Calculated properties

DFT (PBE) run on monoclinic Bi3V3N8 [Pm, monoclinic] finished: unit-cell volume = 244.7 Å³, number of atoms in the cell = 14
DFT (LDA) run on monoclinic Mg2GeSiN4 [P2_1, monoclinic] finished: unit-cell volume = 175.5 Å³, number of formula units Z = 2, volume per atom = 10.97 Å³
DFT (LDA) run on monoclinic MgO4 [P2/m, monoclinic] (remark: doubtful: it relaxed to a cell whose proportions differ from the given one's by over 8%) finished: unit-cell volume = 50.50 Å³, number of atoms in the cell = 5, volume per atom = 10.10 Å³
MACE-MPA-0 (machine-learned potential) run on MgCr4Se8 [R3m] (remark: doubtful) finished: unit-cell volume (hexagonal axes, 39 atoms) = 850.7 Å³
rev-vdW-DF2 run on trigonal HfPt2SSe5 [P3m1, trigonal] finished: unit-cell volume (9 atoms) = 196.9 Å³
DFT (PBEsol) run on Rb2HI [P4/mmm] finished: unit-cell volume (Z = 1) = 168.7 Å³
PET-MAD-S 1.6 (machine-learned potential) run on hexagonal PbGe3 [P6_3mc, hexagonal] finished: unit-cell volume (Z = 2) = 220.9 Å³
r2SCAN+rVV10 run on C7H17CoF3N5O6S [P21] finished: unit-cell volume = 687.2 Å³, number of atoms in the cell = 80